Calculations on C₈H₄CuN₄NiS₄ in P4₂/mmc with r2SCAN+rVV10 yield an EFG tensor eigenvalue Vzz for Cu of -2.50 ×10²¹ V/m², an asymmetry parameter of the electric field gradient at Cu of 0.00, a size of the Cu NMR quadrupolar coupling CQ of 13.3 MHz, a highest pure quadrupole resonance frequency of copper of 6.64 MHz, an EFG tensor eigenvalue Vzz for Ni of -16.7 ×10²¹ V/m² and an asymmetry parameter of the electric field gradient at Ni of 0.19. Calculations on SbB₂O₄F in P3₂ with r²SCAN yield an EFG tensor eigenvalue Vzz for Sb of -24.6 ×10²¹ V/m², an asymmetry parameter of the electric field gradient at Sb of 0.15, a size of the Sb NMR quadrupolar coupling CQ of 323 MHz, a highest pure quadrupole resonance frequency of antimony of 96.5 MHz, an EFG tensor eigenvalue Vzz for F of 14.5 ×10²¹ V/m² and an asymmetry parameter of the electric field gradient at F of 0.17. Calculations on MoCr₃Nb₂ in R3̄m with PBEsol yield a volume per atom of 14.3 A^3/atom. With r2SCAN+rVV10, we obtain for MnRb₂S₂ in Ibam an rms atomic displacement of rubidium per Cartesian direction at 298 K of 0.152 Å, an rms atomic displacement of manganese per Cartesian direction at 298 K of 0.124 Å and an rms atomic displacement of sulfur per Cartesian direction at 298 K of 0.139 Å. Calculations on CrMgNaF₆ in P3̄1c with r2SCAN+U yield a 3d orbital population per Cr atom (occupied states) of 3.9, an occupied Cr 3d band centre relative to the VBM of -1.95 eV, a 2p orbital population per F atom (occupied states) of 5.7 and an occupied F 2p band centre relative to the VBM of -3.55 eV. With r2SCAN with spin–orbit coupling, we obtain for holes in Cu2WTe4 in I-42m (remark: The undoped crystal's own electrons and holes change the coefficient by 10 μV/K or more up to 10¹⁸ per cm³ at 600 K and up to 10¹⁹ at 900 K, and the second set's often at heavier doping and lower temperature too. Those values hang on the gap, and on giving electrons and holes the same relaxation time. r2SCAN usually makes a gap too narrow. HSE06 gives these bands a gap of 0.95 eV) a Seebeck coefficient at 600 K and a carrier concentration of 1e+18 cm⁻³ of 559 uV/K, a Seebeck coefficient at 600 K and a carrier concentration of 1e+19 cm⁻³ of 396 uV/K, a Seebeck coefficient at 600 K and a carrier concentration of 1e+20 cm⁻³ of 210 uV/K and a Seebeck coefficient at 600 K and a carrier concentration of 1e+21 cm⁻³ of 78 uV/K. With r2SCAN+rVV10 with HSE06 band edges, we obtain for the hexagonal GaN(112̄0)/orthorhombic MgGeN₂(010) interface a VBO (GaN relative to MgGeN₂) of 0.643 eV and a CBO (GaN relative to MgGeN₂) of -0.323 eV. Calculations on Mn₅Mo₂SiB₂ in P4/mbm with r²SCAN yield an EFG tensor eigenvalue Vzz for B of -0.43 ×10²¹ V/m², an asymmetry parameter of the electric field gradient at B of 0.32, a size of the B NMR quadrupolar coupling CQ of 0.419 MHz and a highest pure quadrupole resonance frequency of boron of 0.213 MHz.